Zn2As3I (No. 15) was studied in PET-OMat-S (machine-learned potential), where its volume of the conventional unit cell equals 585.7 Å³ and its number of formula units Z equals 4.
intermetallic Ta2FeCu (No. 123) was studied in HISS, where its volume of the conventional unit cell (Z = 1) equals 59.16 Å³.
gallium aluminum phosphide (GaAlP2) (No. 156) was studied in PET-OMat-S (machine-learned potential), where its volume of the conventional unit cell (8 atoms) equals 167.1 Å³ and its volume per atom equals 20.89 Å³.
Within r2SCAN+rVV10, RbKP3 (Fmmm) is found to have a volume of the conventional unit cell (Z = 8) of 1188 Å³.